Simulation summary

According to r2SCAN, Sr$_2$Pd$_3$AgGe$_4$ (space group P$\bar{4}$m2, #115) has a resistivity × MFP, worst axis of 32.3 ×10⁻¹⁶ Ω m².
At the DD-RSH-CAM level, antisite vanadium on the zirconium sublattice in CaZrV$_2$O$_8$ (space group I$\bar{4}$m2, #119) shows a transition level ε(+1/0) measured down from the CBM of 4.66 eV and a transition level ε(0/-1) measured down from the CBM of 3.02 eV.
At the r2SCAN level, BaSnF4 (space group Cmcm) shows a zz component of the Ba electric-field-gradient tensor in its principal axis system of -8.73 ×10²¹ V/m², an EFG asymmetry parameter η at the Ba site of 0.34, a magnitude of e²qQ/h at the Ba site of 49.8 MHz, a highest Ba NQR frequency of 25.4 MHz, a zz component of the Sn electric-field-gradient tensor in its principal axis system of -25.9 ×10²¹ V/m² and an EFG asymmetry parameter η at the Sn site of 0.16.
At the r²SCAN+rVV10 level, the PtSi(011) (Pnma)/InP(110) (F$\bar{4}$3m) interface shows a shortest interfacial contact distance of 2.23 Å and an interface dipole of 0.33 eV.
According to HSE06, AuCd-type NbPt (+0.8% uniaxial strain along [001]) has a volume of 16.1 Å³ per atom.
According to HSE06, Bi$_3$IrS$_6$ (space group P2$_1$/m, #11) has a computed band gap of the monolayer of 1.49 eV.
According to r²SCAN+rVV10, sulfur on the selenium site in CrSeI (space group P2$_1$/m, #11) (1 in 8) has a length of lattice vector a of 6.511 Å, a lattice parameter b of 3.749 Å, a unit-cell parameter c of 6.590 Å, an average of the 3 shortest interatomic distances from the doping site of 2.363 Å and a relative change in mean atomic volume of -0.461 %.
At the r²SCAN+rVV10 level, the Ba(OH)$_2$·H$_2$O (120) surface (space group Pmc2$_1$, #26) (H-terminated, with H and Ba beneath) shows a depth of empty surface states below the conduction band minimum of 0.42 eV and a half the trace of the surface stress tensor (tensile positive) of 0.6 N/m.
At the r2SCAN level, Ru2CrGe (space group P4/mmm) shows a net magnetic moment μ of 0.00 Bohr magnetons per atom.
According to r2SCAN, CaGeSiO$_5$ (space group C2/c, #15) has a Fröhlich coupling constant α for electrons of 2.06, an e⁻ polaron binding energy of 156 meV, an electron-polaron mass m$_{pol}$ of 0.71 m0, a hole Fröhlich coupling constant of 5.58 and an averaged LO-phonon energy E$_{LO}$ of 74 meV.
According to r²SCAN+rVV10, CuZn10Mn13Te24 (space group C222) has a bulk modulus of 47 GPa.
According to r2SCAN, the K$_4$(H$_6$TeO$_6$)(P$_4$O$_{12}$)·2H$_2$O (11$\bar{2}$) surface (space group C2/c, #15) (terminated by H (out of H$_2$O$_3$), with O (out of K$_2$HO$_2$), O, H, K$_2$HO (out of K$_2$HO$_2$), KO$_2$P, HO$_3$ (out of H$_2$O$_3$) and P beneath) has a surface energy per unit area of 0.25 J m-2.